According to r2SCAN+rVV10, the R-3m barium hexafluorosilicate (11-20)/Cmcm barium zinc oxysulfide (110) interface has an ideal work of separation of 0.476 J m⁻², a closest atomic contact across the interface of 2.09 angstrom and an interfacial dipole of 0.330 eV. At the r2SCAN with HSE06 band edges level, a cobalt dopant on a zinc site (CoZn) in trigonal Zn2CaAs2 in No. 164 shows a transition level ε(0/-1) measured from the VBM of 0.51 eV and a transition level ε(0/-1) measured down from the CBM of 0.77 eV. According to DFT (r2SCAN), trigonal strontium zinc oxide (SrZnO2) in No. 152 (T = 300 K) has a phonon frequency below which 50% of the heat is carried of 75 cm⁻¹ and a phonon frequency below which 90% of the heat is carried of 168 cm⁻¹. According to hybrid DFT (HSE06), cubic GaKRb2F6 has a computed direct band gap of 8.267 eV. According to r2SCAN shifted to the HSE06 gap, monoclinic GaYSrS4 in No. 11 has an index of refraction along b at a wavelength of 589 nm of 2.36, a refractive index at 589 nm at 40° to the c axis of 2.39 and a real part of the refractive index at 589 nm with the electric field 23° off the a axis of 2.44. At the r2SCAN+rVV10 level, monoclinic TlKS in No. 11 shows a 3p orbital population per K atom (occupied states) of 6.0, an occupied K 3p band centre relative to the VBM of -13.89 eV, a 6s orbital population per Tl atom (occupied states) of 1.7, an occupied Tl 6s band centre relative to the VBM of -4.78 eV, a 6p orbital population per Tl atom (occupied states) of 1.2 and a 3p orbital population per S atom (occupied states) of 4.9. At the rVV10 level, pyrophyllite dehydroxylate (Al2Si4O11) (-1.5% uniaxial strain parallel to [010]) shows a lowest ω_opt(Γ) (< 0 if imaginary) of 52.85 cm⁻¹. At the DFT (r2SCAN) level, a neutral missing platinum atom (VPt) in orthorhombic Pd4PtNb in No. 65 (calculated in a cell of 36 atoms) shows an average outward displacement of the defect's nearest neighbors of -0.058 angstrom and a max. displacement of host atoms of 0.107 angstrom.